Calculated properties

Zr3Fe8Ga (space group P3m1); r2SCAN; Zr 4d electron count per atom (filled states) 3.2; mean energy of the filled zirconium 4d states measured from the Fermi level -2.30 eV; Fe 3d electron count per atom (filled states) 6.8; mean energy of the filled iron 3d states measured from the Fermi level -2.39 eV; Ga 4s electron count per atom (filled states) 1.3; mean energy of the filled gallium 4s states measured from the Fermi level -6.93 eV
monoclinic InSe; HSE06 + SOC; undoped Seebeck coefficient α at 900 K (scattering rate ∝ DOS) -268 μV/K
Nb2NiOsSn2 (space group I-42d), 119Sn Mössbauer spectrum; r2SCAN; δ(Sn) relative to CaSnO3 or SnO2 1.43 mm/s; ΔE_Q(Sn) -0.18 mm/s; Sn-site V_zz 1.95 ×10²¹ V/m²; asymmetry parameter of the electric field gradient at Sn 0.86
In2SiSeS2 (space group C2/m); r2SCAN+rVV10 shifted to the HSE06 gap; index of refraction at 13° to the a-axis for a wavelength of 589 nm 3.53; index of refraction along b at a wavelength of 589 nm 3.57; refractive index (589 nm, 45° from c) 3.87
TaN (11-20) (P-62m)/cubic ZrIr3 (100); r2SCAN+rVV10; shortest interfacial contact distance 2.02 Å
RbPaS3 (space group Pm-3m, no. 221), barium on the rubidium site, growth conditions giving the lowest defect formation energy; r2SCAN+rVV10 with HSE06 band edges (remark: further charges may be stable); formation energy (E_F = E_g/2) -0.17 eV
CsNd2CuSe4 (space group Cmcm); r2SCAN+rVV10; Cs 5p electron count per atom (filled states) 6.0; VBM-referenced center of mass of the occupied Cs 5p partial DOS -8.21 eV; Nd 5d electron count per atom (filled states) 1.9; Cu 3d electron count per atom (filled states) 9.8; VBM-referenced center of mass of the occupied Cu 3d partial DOS -1.68 eV; Se 4p electron count per atom (filled states) 4.8
a-O66.67Si16.67Zr16.67, iron on the silicon site, site average; HSE06 (remark: this method failed its lab check; a learned potential made the glass); (0/-1) CTL above the VBM 1.44 eV; (0/-1) CTL below the CBM 4.12 eV; (-1/-2) CTL above the VBM 3.73 eV; (-1/-2) CTL below the CBM 1.84 eV
Ir2AgZn3 (space group Cmmm, no. 65); r2SCAN; resistivity–mean free path product along the worst axis 22.6 ×10⁻¹⁶ Ω m²
TiAl(101) on MgO(110) (rock salt structure); r2SCAN+rVV10 (remark: this method failed a lab check: a work of adhesion's change between two substrates); work of separation 2.00 J m-2; work of adhesion (capped at twice the metal surface energy) 2.00 J m-2; Young's contact angle 91 deg
KSn2VCl8 (space group P-1, no. 2); r2SCAN+U+rVV10; effective valence band density of states (300 K) 1.2e+20 cm^-3; VB1–VB2 splitting in the spin channel of the VBM 0.22 eV; absolute VBM↑–VBM↓ separation 0.30 eV
Cu2Pt3 (space group P-3m1); PBEsol; E_f 0.2 eV/atom
VIr3 (space group I4/mmm, no. 139); HSE06; bulk modulus B_0 363 GPa
La2P3N7 (space group C2/c, no. 15); r2SCAN; bulk modulus B_0 168 GPa
CaCrO3 (space group Pnma), (001) surface, 5.2 Å film; PBEsol+DMFT (remark: not the ground state); largest lasting magnetic moment of any d shell in the paramagnetic regime 1.879 Bohr magnetons; maximum equal-time d-shell moment 2.293 Bohr magnetons
In2S3 (space group P21/m, no. 11); PBEsol; calculated band gap 1.1 eV; vs lab value: In2S3 (β, I41/amd): band gap = 2.1 eV (indirect)
Th6Mn23 (space group Fm-3m, no. 225); r2SCAN; E_f 0.0 eV/atom
MoSe4Cl (space group P-1, no. 2); r2SCAN+rVV10; formation energy relative to the convex hull 18 meV/atom; cohesive energy (E_coh) 3.54 eV/atom; density 5.12 g/cm³
Ti4P3 (space group I-43d, no. 220); r2SCAN; intraband plasma frequency 2.98 eV; r.m.s. Fermi speed 2.92 ×10⁵ m/s; ρ_0 × λ 17.1 ×10⁻¹⁶ Ω m²
CrRuZn (space group I4mm, no. 107); r2SCAN; CIELAB lightness L* 81; color coordinate a* 0.00; b* value 0.00; chroma (C*_ab) 1
Nb8Rh (space group I4/mmm, no. 139), neutral carbon interstitial, cell size N_atoms = 27; HSE06; DOS near E_F (about ±0.4 eV) 0.662 states/eV per atom
GeTe2 (space group C2/c), (100) surface, ending in Te over Ge; r2SCAN+rVV10; directionally averaged tensile surface stress 0.0 N/m
MgFeIr (space group Imma), neutral Fe vacancy, Fe-rich; r2SCAN; formation enthalpy 1.1 eV
La2MgNbO6 (space group P21/c, no. 14); HSE06; magnitude of the largest Nb magnetic moment within atomic spheres 0.42 Bohr magnetons
CsAuI6 (space group P-1); r2SCAN+rVV10; atomic volume 42 Å³/atom
Ag4Hg3Sn2Se9 (space group P1, no. 1); HSE06 + SOC; intrinsic electrical conductivity divided by the relaxation time at 600 K 0.00040 ×10¹⁸ per Ω m s; intrinsic electrical conductivity divided by the relaxation time at 900 K 0.017 ×10¹⁸ per Ω m s
Sn3PoS8 (space group R-3m); r2SCAN+rVV10; exfoliation energy 15.5 meV/Å^2; E_exf 62 meV/atom; exfoliation energy from a more stable stacking 15.9 meV/Å^2
Li2Ni19Si6O32 (space group R3m, no. 160); r2SCAN; bulk modulus B_0 202 GPa
BOS (space group P1); r2SCAN+rVV10; bulk modulus B_0 36 GPa
ScPd9Ga2 (space group P4/mmm); r2SCAN; atomic volume 15 Å³/atom
Cs2RbCoH6 (space group Fm-3m, no. 225); r2SCAN; electron density-of-states effective mass 3.2 m_0; effective conduction band density of states (300 K) 1.5e+20 cm^-3; CB1–CB2 separation 0.65 eV; m_dh* 48 m_0; effective valence band density of states (300 K) 8.5e+21 cm^-3; valence-band separation E_v1 − E_v2 0.00 eV
CaDyTiNbO4N2 (space group Pc, no. 7); r2SCAN (remark: 4f levels left out); calculated band gap 2.1 eV